| Compound | Space group | Method | Result |
|---|---|---|---|
| monoclinic CuAgO3 | C2 | PBEsol | cell volume (Z = 4) 222.0 Å³ |
| C16 Zr2Ni | I4/mcm | PET-MAD-S 1.6 (machine-learned potential) | cell volume (Z = 4) 222.6 Å³ |
| Nb5VW4 | P4/mmm | r2SCAN | cell volume (10 atoms) 166.3 Å³ |
| trigonal MgCdHg2Te4 | P3m1 | PBEsol | unit cell volume 273.3 Å³; number of formula units Z 1 |
| orthorhombic SrMgSn2 | Pnma | r2SCAN | cell volume V (16 atoms) 478.4 Å³; volume per atom 29.90 Å³ |
| trigonal ZnZr | P-3m1 | r2SCAN | cell volume 78.84 Å³; number of atoms in the cell 4; volume per atom 19.71 Å³ |
| CoPtSi4 | P4/mmm | PBEsol | conventional cell volume 84.53 Å³; number of atoms in the cell 6; volume per atom 14.09 Å³ |
| fcc Ir | - | CHGNet 0.3.0 (machine-learned potential) | unit-cell volume 58.25 Å³; number of atoms in the cell 4 |
| Cs3OsF7 | P4/mbm | r2SCAN | conventional cell volume (22 atoms) 454.5 Å³ |
| orthorhombic MgNiAl2 | Cmcm | PET-OMAD-S (machine-learned potential) | volume of the conventional unit cell 247.8 Å³; number of formula units Z 4 |
| LaIr2As2 | P4/nmm | PBEsol | unit-cell volume (10 atoms) 182.8 Å³; volume per atom 18.28 Å³ |
| tetragonal YPd2Si2 | I4/mmm | r2SCAN+rVV10 | unit cell volume (10 atoms) 168.2 Å³ |